Computed values

YPt2B (space group P6222, no. 180), electrons as charge carriers; r2SCAN+SOC (remark: The undoped crystal's own electrons and holes change the coefficient by 10 μV/K or more up to 10²⁰ per cm³ at 300 K, up to 10²¹ at 600 K and up to 10²¹ at 900 K, and the second set's often at heavier doping and lower temperature too. Those values hang on the overlap, and on giving electrons and holes the same relaxation time. r2SCAN can close a real gap. HSE06 gives these bands no gap); (S²σ/τ)_max at T = 300 K 3.7 ×10¹⁰ W/(m K² s); (S²σ/τ)_max at T = 600 K 12 ×10¹⁰ W/(m K² s); (S²σ/τ)_max at T = 900 K 22 ×10¹⁰ W/(m K² s)
Bi3CoO7 (space group Ama2, no. 40); r2SCAN+U; rms displacement of O along the a axis at 298 K 0.086 Å; r.m.s. amplitude of vibration of oxygen parallel to the b axis at 298 K 0.089 Å; O c-axis RMS displacement at 298 K 0.092 Å
Pt3Sb2 (space group P-3m1, no. 164); DFT-r2SCAN; theoretical band gap 0.00 eV
Sr4YTe5 (space group I4/m, no. 87); r2SCAN+rVV10; enthalpy of formation -1.91 eV per atom
TiAuGa (space group R3m, no. 160); DFT-r2SCAN; B0 130 GPa
BaInF5 (space group C2/c, no. 15); DFT-r2SCAN; D_calc 5.84 g/cm^3; decomposition energy (negative if stable) 16 meV/atom; energy of cohesion 4.70 eV per atom
CaBiAsO6 (space group P312, no. 149); r2SCAN+D3(BJ); total (electronic + ionic) dielectric constant 11.1
Zr2CuAs (space group Amm2); DFT-r2SCAN; worst-axis resistivity scaling figure of merit ρ0 × λ 22.8 ×10⁻¹⁶ Ω m²